{"compound": "HgS", "space_group": "No. 62", "method": "rev-vdW-DF2", "unit-cell volume (Z = 4) [Å³]": 200.9}
{"compound": "Ni3Cu3Al2", "space_group": "R-3m", "method": "MACE-MPA-0 (machine-learned potential)", "cell volume (hexagonal axes) [Å³]": 286.1, "number of formula units Z": 3, "volume per atom [Å³]": 11.92}
{"compound": "K4Ba8SbAs3O4", "space_group": "No. 25", "method": "r²SCAN+rVV10", "volume of the conventional unit cell [Å³]": 581.0, "number of formula units Z": 1}
{"compound": "MgHgZnO3", "space_group": "P3m1", "method": "SevenNet-l3i5 (machine-learned potential)", "unit cell volume [Å³]": 68.84, "number of atoms in the cell": 6}
{"compound": "C18H16N4O", "space_group": "C2/c", "method": "r²SCAN+rVV10", "unit cell volume [Å³]": 1437, "number of atoms in the cell": 156}
{"compound": "Cd2Hg3S2Te3", "space_group": "Imm2", "method": "r2SCAN", "volume of the conventional unit cell [Å³]": 511.5, "number of formula units Z": 2}
{"compound": "NiSnSe3", "space_group": "No. 12", "method": "r²SCAN+rVV10", "volume of the unit cell [Å³]": 503.2, "number of formula units Z": 4}
{"compound": "β-Si3N4", "space_group": "No. 176", "method": "GFN1-xTB (tight binding)", "unit cell volume (14 atoms) [Å³]": 158.6}
{"compound": "Sn4Ge9Si3", "space_group": "No. 156", "method": "PET-OMAD-S (machine-learned potential)", "cell volume V (16 atoms) [Å³]": 399.8}
{"compound": "Ge3Si3N8", "space_group": "P-6", "method": "PBE", "cell volume [Å³]": 162.7, "number of formula units Z": 1, "volume per atom [Å³]": 11.62}
{"compound": "Mg6Bi2N", "space_group": "No. 225", "method": "LAK", "volume of the unit cell [Å³]": 750.0, "number of formula units Z": 4, "volume per atom [Å³]": 20.83}
{"compound": "Co2Sb2Se5", "space_group": "Pmn21", "method": "r²SCAN+rVV10", "unit cell volume (72 atoms) [Å³]": 1524}